* Na3As-type Li3P: PBEsol entropy at 298.15 K 80.24 J/(mol K)
* BaIn3Ga [Cmcm]: r2SCAN energy above hull 6 meV/atom, cohesive energy 2.92 eV/atom, states at Fermi level 0.18 per eV per atom, unenhanced Sommerfeld coefficient 2.10 mJ/(mol K²), density 6.52 g/cm³
* Ca2Pt4SnSb3 [P-4m2, no. 115]: r2SCAN energy above hull 93 meV/atom, cohesive energy 4.56 eV/atom, states at Fermi level 0.48 per eV per atom, unenhanced Sommerfeld coefficient 11.3 mJ/(mol K²), density 9.93 g/cm³, formation energy with spin-orbit coupling -0.749 eV/atom
* IrPS [P213, no. 198]: r2SCAN vibrational entropy (50 K) 2.7 J/(mol K), vibrational entropy (100 K) 12.6 J/(mol K), vibrational entropy (200 K) 38.1 J/(mol K), vibrational entropy (298 K) 60.6 J/(mol K), vibrational entropy (600 K) 107.4 J/(mol K), vibrational entropy (1000 K) 144.6 J/(mol K)
* a-GeTeSeS (atomic ratio Ge:Te:Se:S = 19:12:47:22): r2SCAN+rVV10 (remark: a learned potential made the glass) vibrational entropy at 300 K 4.79 k_B per atom, zero-point energy 30.4 meV/atom
* La2PdPtGa2N2 [P-4m2, no. 115], 1/1 SL: PBEsol+DMFT electronic heat capacity coefficient γ 5.088 mJ/(mol K²)
* RhPd2Pt5 [Fmmm]: r2SCAN energy above hull 6 meV/atom, cohesive energy 5.28 eV/atom, states at Fermi level 1.10 per eV per atom, unenhanced Sommerfeld coefficient 20.72 mJ/(mol K²), density 17.79 g/cm³, formation energy with spin-orbit coupling -0.032 eV/atom
* ScMgRhIr [F-43m]: r2SCAN energy above hull 9 meV/atom, cohesive energy 5.38 eV/atom, states at Fermi level 0.40 per eV per atom, unenhanced Sommerfeld coefficient 3.80 mJ/(mol K²), density 9.67 g/cm³, formation energy with spin-orbit coupling -0.790 eV/atom
* BaNi5Sb3 [Cmcm, no. 63]: r2SCAN energy above hull 12 meV/atom, cohesive energy 4.04 eV/atom, states at Fermi level 0.55 per eV per atom, unenhanced Sommerfeld coefficient 11.61 mJ/(mol K²), density 8.02 g/cm³, formation energy with spin-orbit coupling -0.376 eV/atom
* RhTiRuSe4 [Cm, no. 8]: r2SCAN energy above hull 61 meV/atom, cohesive energy 4.53 eV/atom, states at Fermi level 0.56 per eV per atom, unenhanced Sommerfeld coefficient 9.17 mJ/(mol K²), density 7.29 g/cm³
* Sr2Pt3AgBi4 [P-4m2, no. 115]: r2SCAN+rVV10 energy above hull 52 meV/atom, cohesive energy 4.11 eV/atom, states at Fermi level 0.33 per eV per atom, unenhanced Sommerfeld coefficient 7.8 mJ/(mol K²), density 11 g/cm³, formation energy with spin-orbit coupling -0.474 eV/atom
* ZrTiVMn3 [P63mc, no. 186], double counting: fixed, bands: pbesol, kelvin: 600: PBEsol+DMFT at 600 K with a fixed double counting magnetic ions' share of the states at the poorer edge of the gap by DMFT, taken as 0 if there is no gap or a wide band sets it 0.00 %, electronic heat capacity coefficient by DMFT 39.0 mJ/(mol K²)
* Na4Hf2Ge3O12 [R-3c, no. 167]: r2SCAN isochoric heat capacity (50 K) 94 J/(mol K), isochoric heat capacity (100 K) 212 J/(mol K), isochoric heat capacity (200 K) 344 J/(mol K), isochoric heat capacity (298 K) 410 J/(mol K), isochoric heat capacity (600 K) 485 J/(mol K), isochoric heat capacity (1000 K) 508 J/(mol K)
* D022 TaPd3: r2SCAN isochoric heat capacity (50 K) 32.0 J/(mol K), isochoric heat capacity (100 K) 70.4 J/(mol K), isochoric heat capacity (200 K) 90.8 J/(mol K), isochoric heat capacity (298 K) 95.6 J/(mol K), isochoric heat capacity (600 K) 98.8 J/(mol K), isochoric heat capacity (1000 K) 99.2 J/(mol K)
* CePtSn [Pnma, no. 62]: r2SCAN energy above hull 0.0 meV/atom, cohesive energy 5.42 eV/atom, states at Fermi level 0.78 per eV per atom, unenhanced Sommerfeld coefficient 5.55 mJ/(mol K²), density 10.75 g/cm³, formation energy with spin-orbit coupling -1.104 eV/atom
* Ti2CF2 MXene: PBEsol+DMFT electronic heat capacity coefficient γ 6.240 mJ/(mol K²)